MACE-MPA-0 (machine-learned potential) run on cubic TiCrMnAl (F-43m, no. 216) finished: cell volume = 216.7 Å³, number of atoms in the cell = 16, volume per atom = 13.54 Å³
r²SCAN run on monoclinic CuCdAlTe3 (Cm, no. 8) finished: cell volume = 357.7 Å³, number of atoms in the cell = 12
GGA-PBEsol run on hexagonal Hf2AuC (P6_3/mmc, no. 194) finished: cell volume = 127.9 Å³, number of atoms in the cell = 8
r²SCAN run on Li2Zr2Ir2SnGe (P-4m2) finished: cell volume = 128.6 Å³, number of atoms in the cell = 8
HSE12s run on fluorite-type PtAl2 finished: cell volume = 205.0 Å³, number of formula units Z = 4
MACE-MPA-0 (machine-learned potential) run on triclinic Sc4Al2As5Se (P1, no. 1) finished: cell volume (12 atoms) = 241.9 Å³
GGA-PBEsol run on orthorhombic Cu2AsSe2S (Cmc2_1, no. 36) finished: cell volume (Z = 4) = 511.2 Å³
MACE-MPA-0 (machine-learned potential) run on cubic Ba2CrNbO6 (Fm-3m, no. 225) (remark: not the ground state) finished: cell volume (40 atoms) = 546.4 Å³
r2SCAN+rVV10 run on hexagonal K6MnSe4 (P6_3mc, no. 186) finished: cell volume = 706.9 Å³, number of formula units Z = 2
HSE run on tetragonal WMo8 (I4/mmm, no. 139) finished: cell volume = 278.1 Å³, number of formula units Z = 2, volume per atom = 15.45 Å³
r2SCAN+U run on orthorhombic Cu3ScO6 (Cmmm, no. 65) finished: cell volume = 203.4 Å³, number of formula units Z = 2, volume per atom = 10.17 Å³
r2SCAN+rVV10 run on monoclinic Cs2Hf3Se6 (C2/m, no. 12) finished: cell volume = 640.9 Å³, number of formula units Z = 2
HISS run on orthorhombic Zr3Se (Cmcm, no. 63) finished: cell volume (16 atoms) = 329.6 Å³
r²SCAN run on trigonal Nb4TiMo (P-3m1, no. 164) finished: cell volume (6 atoms) = 103.8 Å³, volume per atom = 17.30 Å³
r2SCAN+rVV10 run on tetragonal BiCdO2Br (I4mm, no. 107) finished: cell volume (10 atoms) = 187.4 Å³
mBEEF run on tetragonal Ca2FeTaO6 (P4/mmm, no. 123) finished: cell volume = 122.6 Å³, number of atoms in the cell = 10
LDA run on Be4Se3S5 (P1) finished: cell volume = 210.6 Å³, number of atoms in the cell = 12
r²SCAN run on monoclinic MnRu3Si4 (P2_1, no. 4) finished: cell volume (Z = 2) = 205.8 Å³
r2SCAN+rVV10 run on EuBiSb (Cmcm) finished: cell volume (Z = 4) = 359.0 Å³
MACE-MPA-0 (machine-learned potential) run on rhombohedral Ba6IrPt (R-3, no. 148) finished: cell volume (hexagonal axes) = 1192 Å³, number of formula units Z = 3
r2SCAN+rVV10 run on tetragonal NaMgAs (P4/nmm, no. 129) finished: cell volume = 135.7 Å³, number of formula units Z = 2
PET-OMat-S (machine-learned potential) run on tetragonal YNiCuSi2 (I-4m2, no. 119) finished: cell volume (Z = 2) = 153.0 Å³
Buckingham (force field) run on brookite (TiO2) finished: cell volume (24 atoms) = 253.5 Å³
r2SCAN+U run on KNiCrF6 (Imma) finished: cell volume = 528.8 Å³, number of atoms in the cell = 36
GGA-PBEsol run on cubic MnPtP (F-43m, no. 216) finished: cell volume = 192.9 Å³, number of formula units Z = 4, volume per atom = 16.07 Å³
r²SCAN run on Sc2B2O (Amm2) finished: cell volume = 123.1 Å³, number of atoms in the cell = 10
r2SCAN+U run on orthorhombic CuMg14ZnO16 (Cmmm, no. 65) finished: cell volume (128 atoms) = 1194 Å³
r²SCAN run on monoclinic SrV2O6 (C2/m, no. 12) finished: cell volume (Z = 2) = 235.5 Å³
r²SCAN run on Fe2C (Pnnm) finished: cell volume = 56.76 Å³, number of atoms in the cell = 6
GGA-PBEsol run on orthorhombic TaWSi4 (F222, no. 22) finished: cell volume (24 atoms) = 333.0 Å³, volume per atom = 13.87 Å³
r²SCAN run on monoclinic Ni2VPO7 (Cm, no. 8) finished: cell volume (22 atoms) = 241.3 Å³, volume per atom = 10.97 Å³
HSE run on rhombohedral Ba6Os2N6O (R-3, no. 148) (remark: doubtful: the cells may be in different spin or electronic states, so their differences needn't come from the stated change) finished: cell volume (hexagonal axes) = 975.9 Å³, number of formula units Z = 3, volume per atom = 21.69 Å³